Calculated properties

crystal & symmetry & case & theory & remark & result \\
\hline
Al$_{2}$PtPd & P4/mmm & - & PET-OMat-S (machine-learned potential) & - & minimum optical phonon frequency ω$_{min}$ at the Γ point (imaginary modes negative) 69.38 1/cm \\
TiW$_{2}$TaSi$_{4}$ & Pmm2 & - & PET-OMAD-S (machine-learned potential) & - & minimum optical phonon frequency ω$_{min}$ at the Γ point (imaginary modes negative) 85.98 1/cm \\
TaNbCu3Ru3 & P4mm & with the lattice vectors of TaNbCu3Al3 & PET-OMAD-S (machine-learned potential) & - & minimum optical phonon frequency ω$_{min}$ at the Γ point (imaginary modes negative) 89.62 1/cm \\
Sr2MnO4 & I4/mmm & -1.2% biaxial strain in the (100) plane & PBEsol & not the ground state & minimum optical phonon frequency ω$_{min}$ at the Γ point (imaginary modes negative) 130.4 1/cm \\
Mg$_{6}$IrRh$_{2}$Cu$_{3}$ & C2/m & under 3 GPa & r²SCAN & - & minimum optical phonon frequency ω$_{min}$ at the Γ point (imaginary modes negative) 58.58 1/cm \\
BiSI & P3m1 & - & SevenNet-0+D3(BJ) (machine-learned potential) & - & minimum optical phonon frequency ω$_{min}$ at the Γ point (imaginary modes negative) 54.81 1/cm \\
ordered Hg$_{0.6}$Zn$_{0.4}$Te & I$\bar{4}$m2 & uniaxially strained by -1.2% along [001] & BEEF-vdW & doubtful: the result may have an error that comes from the set-up or the analysis & minimum optical phonon frequency ω$_{min}$ at the Γ point (imaginary modes negative) -60.66 1/cm \\
CdSnSe$_{2}$ & P4/mmm & constrained to the CdHgSe$_{2}$ lattice & HSE06 & - & minimum optical phonon frequency ω$_{min}$ at the Γ point (imaginary modes negative) 44.92 1/cm \\
RbB$_{3}$S$_{5}$ & P1 & constrained to the KB$_{3}$S$_{5}$ lattice & r²SCAN & - & minimum optical phonon frequency ω$_{min}$ at the Γ point (imaginary modes negative) 68.35 1/cm; average electronic part of the relative permittivity 4.105; orientationally averaged refractive index in the long-wavelength limit 2.026 \\
MgAl$_{2}$Ge$_{2}$ & P$\bar{3}$m1 & - & HSE06 & - & minimum optical phonon frequency ω$_{min}$ at the Γ point (imaginary modes negative) 90.14 1/cm \\
NaCa2CsCl6 & R3 & - & PET-MAD-S 1.6+D3(BJ) (machine-learned potential) & - & minimum optical phonon frequency ω$_{min}$ at the Γ point (imaginary modes negative) 40.15 1/cm \\
Ti10CdIn & C2/m & -1% uniaxial strain along [100] & PET-OMAD-S (machine-learned potential) & doubtful: it relaxed to a cell whose proportions differ from the given one's by over 8% & minimum optical phonon frequency ω$_{min}$ at the Γ point (imaginary modes negative) 84.44 1/cm \\